Simulation summary

Q: What does r²SCAN give for a FeGaAl(001) slab [P4/nmm, no. 129] (slab: large)?
A: The DFT-r2SCAN adsorption energy of atomic fluorine is -1.131 eV.